First-principles data

Crystal	Space group	Method	Result
FeH6MgRb2	P-3m1	HSE06	unit-cell volume (10 atoms) 149.9 Å³
HRhV3	P4_2/mmc	LDA	unit-cell volume 107.2 Å³; number of formula units Z 2
Y2ZrO5	C2/c	PBEsol	unit-cell volume 449.4 Å³; number of atoms in the cell 32
MoNbAl6	C2/m	PBEsol	unit-cell volume 244.1 Å³; number of atoms in the cell 16; volume per atom 15.25 Å³
LiHgVO4	P-421m	r2SCAN+U	unit-cell volume (14 atoms) 193.2 Å³
Sr2N	R-3m	LAK	unit-cell volume (hexagonal axes, Z = 3) 273.8 Å³
Al2SnO5	Cmcm	r2SCAN	unit-cell volume 350.1 Å³; number of formula units Z 4; volume per atom 10.94 Å³
KTl5O3	P31m	r2SCAN	unit-cell volume 213.1 Å³; number of formula units Z 1; volume per atom 23.68 Å³
Ba3GeO	Pnma	r2SCAN	unit-cell volume 620.2 Å³; number of formula units Z 4
CrFe2Ni9	P4/mmm	PBEsol	unit-cell volume 127.5 Å³; number of atoms in the cell 12
α-Ge	-	PET-OMAD-S (machine-learned potential)	unit-cell volume (8 atoms) 182.4 Å³
CaAuZn	Pnma	PBE	unit-cell volume (12 atoms) 261.0 Å³
CoGeRh2	I4/mmm	PBEsol	unit-cell volume (8 atoms) 102.6 Å³; volume per atom 12.83 Å³
GeNbTa	Pnma	SevenNet-l3i5 (machine-learned potential)	unit-cell volume (12 atoms) 208.4 Å³
Ag3AsS4	Pmn2_1	HSE06	unit-cell volume 367.9 Å³; number of atoms in the cell 16; volume per atom 23.00 Å³
Co3PdSi4	R3	GFN1-xTB (tight binding)	unit-cell volume (hexagonal axes, Z = 3) 295.0 Å³
HNNbTi	P3m1	r2SCAN	unit-cell volume (4 atoms) 40.80 Å³
SSeW	Imm2	PET-MAD-S 1.6+D3(BJ) (machine-learned potential)	unit-cell volume 465.0 Å³; number of atoms in the cell 24
Hf2Ni3Si4	P-3m1	SCAN	unit-cell volume (Z = 1) 134.2 Å³
Br5CPr3	P-1	r2SCAN+rVV10	unit-cell volume 555.8 Å³; number of formula units Z 2
Al2BaO6Ti	R32	r2SCAN	unit-cell volume (hexagonal axes) 323.5 Å³; number of atoms in the cell 30
FeHfNO	R3m	PBEsol	unit-cell volume (hexagonal axes) 129.7 Å³; number of atoms in the cell 12; volume per atom 10.81 Å³
Li2PdSi	P63/mmc	r2SCAN	unit-cell volume 124.6 Å³; number of formula units Z 2
AuInSe8V4	F-43m	PBEsol	unit-cell volume 1208 Å³; number of atoms in the cell 56; volume per atom 21.56 Å³